compound	space group	system	method	calculated band gap [eV]
Zn₀.₆₂₅Mg₀.₃₇₅V₂O₄	I4₁/a	randomly substituted solid solution	HSE06 hybrid DFT	2.8
cubic Sc₁₂Ni₆Sn	Im-3	-	r2SCAN meta-GGA	0.0
monoclinic AgSbSe₂F₆	C2/c	-	r2SCAN meta-GGA	2.0
trigonal Pa₂CI₂	P-3m1	-	r2SCAN+rVV10	0.0